DFT results

Task: estimate the optB88-vdW result for LaYO₃ (lanthanum yttriate) (C2/m, no. 12).
Answer: volume of the unit cell (Z = 4) 305.0 Å³

Q: What does N12-SX give for cubic gallium monoarsenide?
A: The cell volume is 184.5 Å³ and the number of atoms in the cell is 8.